Formula & Symmetry & Functional & Optical absorption edge at 1 μm⁻¹ (direct transitions only) [eV] & Calculated absorption edge offset above E_g [eV] & Optical absorption edge at 10 μm⁻¹ (direct transitions only) [eV] & α_dir(589 nm) [per μm] & Theoretical maximum power conversion efficiency of a 0.5 μm thick solar cell from direct absorption [%] \\
\hline
(NH4)2In2B2P4O16(OH)2 & P-1 & r2SCAN shifted to the HSE06 gap & 7.02 & 0.70 & 7.71 & 0.00 & 0.0 \\